Computed values

We ran DFT-r2SCAN on B2 CaCd and found that its integrated solar absorptance A_sol of an optically flat surface is 30 %, its −ε_1/ε_2 at 555 nm is 0.00, its 555 nm reflectivity is 33 %, its T_vis (daylight, 10 nm thick film) is 38 % and its polarization contrast in reflectance at 555 nm is 0 points.
We ran DFT-HSE06 on α-sodium monouranate and found that its calculated minimum direct energy gap is 3.87 eV.
When HfZr3CN3 (Pmmm) is calculated with DFT-PBE, the DOS near E_F (about ±0.4 eV) is 0.294 states/eV per atom.
When Li9P2N (R-3m) (+1.5% isotropic strain within the (10-10) plane) is calculated with DFT-PBEsol, the ε_s is 11.1.
When alpha-sodium hexafluoroarsenate(V) is calculated with r²SCANh, the net spin moment is 0.00 Bohr magnetons per atom.
When AlCrO2 (R-3m) is calculated with r²SCAN+U, the calculated energy band gap is 0.00 eV.
We ran DFT-PBE on Li2BeS2 (Pna21) and found that its calculated density is 1.95 g/cc, its E_hull (compound itself excluded from the hull) is 108 meV/atom and its E_coh is 3.75 eV/atom.
We ran DFT-r2SCAN on Li4Mn3FeAs4O16 (Pm) (remark: not the ground state) and found that its max. atomic spin moment m_s is 4.195 Bohr magnetons and its excess enthalpy over a mechanical mixture of Pnma LiMnAsO4 and Pnma LiFeAsO4 is 0.841 meV/atom.